Simulation summary

Be2Si5N8 (Pmn2_1)
functional: r2SCAN
net moment per formula unit: 0.00 μB

Sr3Cu3(PO4)4 (P2_1/c)
functional: r2SCAN
magnetic moment: 1.00 μB/formula unit

BaSrTiF6 (P2_1/c)
functional: r²SCAN+U
remark: the magnetic order is undecided
magnetic moment: 2.00 μB per formula unit

Ti2NbVO8 (C2/m)
functional: PBE
remark: another spin order may be lower
net magnetic moment: 2.00 μB/formula unit

Be2MnN2 (C2/c)
functional: PBE
net magnetic moment: 0.00 μB per formula unit

Ge2Cl (P-3m1)
functional: r²SCAN+D4
magnetic moment: 0.00 μB per formula unit

Chevrel-phase YbMo6S8
functional: r2SCAN
net magnetic moment: 0.58 μB/formula unit

V2MoO8 (Cm)
functional: r2SCAN
net moment per formula unit: 0.00 μB

Li2YAu4 (I4/mmm)
functional: r2SCAN
net magnetic moment: 0.00 μB/formula unit

CuScTi11O24 (P-1)
functional: r²SCAN+U
net magnetic moment: 0.00 μB per formula unit

Fe3MoO6 (P-1)
functional: r²SCAN+U
net magnetic moment: 2.0 μB/formula unit

Cu3NiO6 (Cmmm)
functional: r2SCAN
remark: the magnetic order is undecided
total magnetic moment per formula unit: 2.16 Bohr magnetons

YCr6Si6 (Amm2)
functional: r2SCAN
total spin moment per formula unit: 0.00 μB

Mg5VO6 (P4/mmm)
functional: r²SCAN+U
magnetic moment: 0.00 μB/formula unit

LiPuZrSe4 (Imma)
functional: r²SCAN+rVV10
total magnetic moment per formula unit: 5.00 Bohr magnetons

Sr2MnZrO6 (C2/m)
functional: r2SCAN
total spin moment: 0.00 μB per formula unit

Ti2TcB4 (Imm2)
functional: r2SCAN
total spin moment per formula unit: 0.00 μB

MgFeC2O6 (R-3)
functional: LAK
remark: other calculations of this phase find no net moment
net magnetic moment: 4.0 μB per formula unit

Ba2RuSnO6 (Fm-3m)
functional: PBEsol
remark: other calculations of this phase find no net moment
total spin moment: 2.10 μB/formula unit

Ti4Mn4H (P4/mmm)
functional: r2SCAN
magnetic moment: 4.80 μB/formula unit

SnFe3Ge2 (P6/mmm)
functional: r2SCAN
remark: other calculations of this phase find no net moment
net moment: 6.63 μB/formula unit

SmHg2Ga2 (I4/mmm)
functional: PBEsol
remark: 4f moments left out
magnetic moment per formula unit: 0.00 μB

PrRu3B2 (P6/mmm)
functional: r2SCAN
remark: 4f moments left out
net moment: 0.00 μB/formula unit

Cs2O (R-3m)
functional: HSE06
net moment per formula unit: 0.00 μB